Computed values

compound & symmetry & theory & result \\
\hline
La2RhPd3Al4 & P-4m2 & DFT-r2SCAN & plasma frequency 3.89 eV; rms Fermi velocity 3.94 ×10⁵ m/s; resistivity times mean free path 14.0 ×10⁻¹⁶ Ω m²; lowest plasma frequency 2.56 eV; highest plasma frequency 4.40 eV; resistivity times mean free path along best axis 10.9 ×10⁻¹⁶ Ω m² \\
Ba$_3$Sn$_8$Bi & P3m1, No. 156 & DFT-r2SCAN & plasma frequency 2.02 eV; rms Fermi velocity 2.74 ×10⁵ m/s; resistivity times mean free path 35.5 ×10⁻¹⁶ Ω m² \\